Formula, Symmetry, Method, Result
trigonal SnGe₂SeTe₂, P3̄m1, PET-MAD-S 1.6 (machine-learned potential), unit cell volume (Z = 1) 161.9 Å³; volume per atom 26.98 Å³
cubic NbBaO₃, -, HISS, unit cell volume 67.38 Å³; number of atoms in the cell 5
La2LuAl3O9, Cmmm, PBE, unit cell volume 320.7 Å³; number of formula units Z 2; volume per atom 10.69 Å³
Ir3Au, R-3m, PET-OMat-S (machine-learned potential), unit cell volume (hexagonal axes) 183.8 Å³; number of atoms in the cell 12
rhombohedral MnHgO₃, -, r2SCAN+U, unit cell volume (hexagonal axes) 322.2 Å³; number of atoms in the cell 30; volume per atom 10.74 Å³
ScGaN2, P-3m1, PBEsol, unit cell volume 123.8 Å³; number of atoms in the cell 12
trigonal OsMg₂Tl₃O₉, P3̄c1, HSE06, unit cell volume 354.0 Å³; number of formula units Z 2
orthorhombic Au₂CuLa, Cmcm, HISS, unit cell volume (16 atoms) 349.8 Å³
orthorhombic Rb₃Cs₃Cl₃IBr₂, Cmm2, PBEsol, unit cell volume 841.4 Å³; number of atoms in the cell 24
ZrNbVGe6, P2, r2SCAN+SOC, unit cell volume 146.2 Å³; number of atoms in the cell 9
hexagonal BiCd₃NAs₂, P6̄m2, LDA, unit cell volume 176.7 Å³; number of formula units Z 1
tetragonal W₂V, I4/mmm, HSE06, unit cell volume 88.73 Å³; number of atoms in the cell 6; volume per atom 14.79 Å³
orthorhombic SnVS₄, Cmmm, PBEsol, unit cell volume (12 atoms) 241.9 Å³
Co2AgCu2, R-3m, PET-OMat-S (machine-learned potential), unit cell volume (hexagonal axes) 191.1 Å³; number of atoms in the cell 15; volume per atom 12.74 Å³
AuVCl6, P-1, r2SCAN+U+rVV10, unit cell volume (Z = 4) 806.7 Å³
O′3-type Na₃SbCo₂O₆, -, PBEsol, unit cell volume (Z = 2) 261.4 Å³; volume per atom 10.89 Å³